Computed values

## barium platinum silicide (BaPt<sub>4</sub>Si<sub>4</sub>) [I4/m, #87], (001)-oriented surface, slab thickness = 9.2 Å
optB88-vdW results
computed VBM–CBM gap: 0.00 eV